With r²SCAN+U, we obtain for marinite Li₂Mn(SO₄)₂ a net spin moment of 0.00 μ_B/atom.
Calculations on the (101) surface of BaNiPdO4 in Imma (ending in half a plane of Ni over Ba, from the bulk band edges) with HSE06 yield a CBM depth below vacuum of 0.70 eV.
With r²SCAN, we obtain for Hf2SnN MAX phase in P63/mmc a B0 of 161 GPa.
Calculations on Ba₂CaOsO₆ in Fm3̄m with r²SCAN yield a Ba 5d partial density of states at the Fermi level per eV per Ba atom of 0.11, a Ca 3d partial density of states at the Fermi level per eV per Ca atom of 0.043, an Os 5d partial density of states at the Fermi level per eV per Os atom of 2.34 and an O 2p partial density of states at the Fermi level per eV per O atom of 0.41.